Simulation summary

r²SCAN predicts that V2MnRu4Sn (P4/mmm) has a cell volume V of 114.2 Å³, a number of atoms in the cell of 8 and a volume per atom of 14.27 Å³.
optB86b-vdW predicts that CaI2 (P-3m1) has a cell volume V (3 atoms) of 119.2 Å³.
PET-OMAD-S (machine-learned potential) gives Ti8Al2C3N3 (P3m1) a cell volume V (16 atoms) of 182.8 Å³.
PET-MAD-S 1.6 (machine-learned potential) gives In2Al2BN5 (R3m) a cell volume V (hexagonal axes) of 345.6 Å³ and a number of atoms in the cell of 30.